* Sc<sub>5</sub>IrNi<sub>4</sub> (space group #123), (110) slab, 4.4 Å slab: DFT-HSE06 vacuum work function 3.2 eV
* Ni7AlSi2 (space group I4/mmm): DFT-r2SCAN hyperbolic spectral bandwidth Δ(ħω) 0.00 eV, mean ε2 over 800–2500 nm (interband only, no Drude term) 55